orthorhombic SnGe5 (space group Imm2), biaxially strained by +4.5% in the (010) plane; LDA; lowest zone-center optical phonon frequency (negative if imaginary) 67.18 cm-1
orthorhombic SrRu2Si2 (space group Fddd); r2SCAN; unscreened plasma energy of the conduction electrons 1.81 eV; minimum unscreened ħω_p over polarizations 1.38 eV; lowest-energy plasmon 17.13 eV; solar absorptance αs (opaque) 53 %; visible transmittance T_vis at a film thickness of 10 nm 32 %; width of the hyperbolic frequency range 0.00 eV
orthorhombic MgZnO2 (space group Pmc2_1), oxygen vacancy defect (VO), Wyckoff position 2a (0, 0.16, 0.62); r2SCAN with HSE06 band edges (remark: further charges may be stable); (0/2+) level relative to the valence band maximum 2.28 eV; (0/2+) level's depth below the conduction band minimum 1.58 eV
Ir3ZnAl2 (space group P4/mmm); r2SCAN; average volume per atom 13 Å3/atom
MgSiAs2(001)/InP(100) interface, lattice match 2; r2SCAN+rVV10; shortest interatomic distance across the interface 2.26 Å
CuPt-ordered In2AsP; r2SCAN+rVV10; mean Bader basin volume V_Bader of In 22.4 Å3; mean Bader basin volume V_Bader of As 32.0 Å3; mean Bader basin volume V_Bader of P 30.3 Å3
cubic ZrRu3B (space group Pm-3m); SevenNet-0 (machine-learned potential); average volume per atom 14 Å3/atom
Sr6SnO8 (space group Fm-3m), Sr vacancy; HSE06; (2-/1-) level relative to the valence band maximum 1.15 eV; (2-/1-) level's depth below the conduction band minimum 2.82 eV
tetragonal La2Cu2O2SeS (space group P4mm); HSE06; calculated band gap 2.8 eV
monoclinic LiPbVO5 (space group C2/c); r2SCAN; E(VB) − E(VB−1) 0.02 eV
hexagonal lanthanum fluorocarbonate (space group P-62m); r2SCAN shifted to the HSE06 gap; refractive index at 589 nm (E ⊥ c) 1.68; c-axis refractive index at 589 nm 1.77
tetragonal Ti4MoRh3 (space group I4/mmm); r2SCAN; reflectance at a wavelength of 450 nm 58 %; reflectance at a wavelength of 550 nm 60 %; reflectance at a wavelength of 633 nm 58 %; reflectance at a wavelength of 650 nm 58 %
monoclinic CaGe2NbO7 (space group C2); r2SCAN; phonon free energy Fph(50 K) 71 meV atom⁻¹; phonon free energy Fph(100 K) 69 meV atom⁻¹; phonon free energy Fph(200 K) 60 meV atom⁻¹; phonon free energy Fph(298 K) 43 meV atom⁻¹; phonon free energy Fph(600 K) -43 meV atom⁻¹; phonon free energy Fph(1000 K) -211 meV atom⁻¹
tetragonal hafnium silicate (space group I4_1/amd), vacancy–silicon defect pair (VHf–SiHf); r2SCAN (remark: the host may rearrange around Si_Hf–v_Hf(+3); the host may rearrange around Si_Hf–v_Hf(+2)); (2+/3+) level relative to the valence band maximum -0.30 eV
cubic SrFeAl3 (space group Pm-3m); r2SCAN; formation energy from the elements -0.2 eV/atom
hexagonal Sc4GaSiN2 (space group P-6m2); r2SCAN; bulk resistivity times mean free path along the axis where the product is largest 96.3 ×10⁻¹⁶ Ω m²